Computed values

[DFT-PBEsol] Mg-Ag compound MgAg₅ in Amm2: cell volume = 202.3 Å³, number of formula units Z = 2, volume per atom = 16.86 Å³
[DFT-PBE] LiSiB₃ in R3̄m: volume of the conventional unit cell (hexagonal axes) = 350.7 Å³, number of atoms in the cell = 30
[WC] rocksalt GaN in Fm3̄m: volume of the conventional unit cell = 77.04 Å³, number of formula units Z = 4
[DFT-PBEsol] ZnSO₄ in F4̄3m: unit cell volume = 472.3 Å³, number of formula units Z = 4, volume per atom = 19.68 Å³
[DFT (r2SCAN)] TaSiC₂ in P4̄m2: conventional cell volume = 49.37 Å³, number of formula units Z = 1
[BEEF-vdW] ruthenium palladium platinum silicide (RuPd₃Pt₂Si₃) in Amm2: unit cell volume (Z = 2) = 265.6 Å³
[DFT-PBE] barium calcium titanium oxide (BaCaTi₂O₆) in P4/mmm: volume of the unit cell = 123.4 Å³, number of formula units Z = 1
[DFT (r2SCAN)] Sr2BiScO6 in R-3: cell volume (hexagonal axes) = 415.2 Å³, number of atoms in the cell = 30
[DFT (r2SCAN)] Cs₂HgSbI₆ in Fm3̄m: cell volume = 1838 Å³, number of formula units Z = 4
[DFT (r2SCAN)] Zn5NiO6 in C2/m: volume of the unit cell = 230.6 Å³, number of formula units Z = 2
[hybrid DFT (HSE06)] Pd5AuSn3 in P63/mcm: cell volume (Z = 2) = 307.0 Å³
[DFT (r2SCAN)] Fe-Sn compound FeSn₄ in P4/mmm: unit cell volume (Z = 1) = 120.9 Å³, volume per atom = 24.17 Å³
[DFT (r2SCAN)] Sc2Pt2Hg in P4mm: unit cell volume = 378.6 Å³, number of atoms in the cell = 20, volume per atom = 18.93 Å³
[DFT-PBEsol] Ir-Co-Ni-Al compound Ir₂CoNiAl₄ in P4mm: volume of the conventional unit cell (Z = 1) = 99.82 Å³, volume per atom = 12.48 Å³
[DFT (r2SCAN)] tantalum cobalt iridium germanide (Ta₂CoIrGe₂) in Pmc2₁: conventional cell volume = 176.0 Å³, number of formula units Z = 2
[DFT (r2SCAN)] ZnLuAlSeTe3 in P1: volume of the unit cell = 227.6 Å³, number of formula units Z = 1
[SCAN] reedmergnerite (NaSi₃BO₈): unit cell volume = 291.5 Å³, number of formula units Z = 2, volume per atom = 11.21 Å³
[DFT (r2SCAN)] iridium copper boride (Ir₄CuB₃) in Pmmm: conventional cell volume (Z = 2) = 180.5 Å³
[PET-OMAD-S (machine-learned potential)] LiC2HO2 in P-1: cell volume V (12 atoms) = 118.5 Å³
[r2SCAN+SOC] lithium tantalum oxide (Li₇TaO₆) in R3: unit-cell volume (hexagonal axes) = 383.9 Å³, number of formula units Z = 3
[MACE-MPA-0 (machine-learned potential)] lithium niobium selenide (LiNbSe₃) in R3̄: volume of the conventional unit cell (hexagonal axes, Z = 6) = 682.6 Å³, volume per atom = 22.75 Å³
[DFT (r2SCAN)] strontium bismuth oxide (Sr₅Bi₃O₁₂) in P1̄: unit cell volume (Z = 1) = 309.0 Å³
[DFT-PBEsol] lead titanium tin oxide (PbTi₂SnO₆) in Fm3̄m: volume of the conventional unit cell = 478.2 Å³, number of atoms in the cell = 40
[DFT-PBE] lithium rhodium arsenide (Li₂RhAs) in F4̄3m: cell volume V = 212.3 Å³, number of formula units Z = 4